Hf<sub>3</sub>Sc<sub>2</sub>N<sub>4</sub> (P-3m1, trigonal) was studied in r2SCAN, where its net moment equals 0.00 μB per atom.
Within r2SCAN+rVV10, AuYTe<sub>2</sub> (Cm, monoclinic) is found to have a net moment of 0.00 μB per atom.
AlCr<sub>2</sub>ScO<sub>6</sub> (R3, rhombohedral) ([0001] axis strained uniaxially by +1.6%) was studied in M06, where its net moment equals 0.60 μB per atom.
Within r2SCAN+U, SnFeSr<sub>2</sub>O<sub>6</sub> (P4/mmm, tetragonal) is found to have a net moment of 0.40 μB per atom.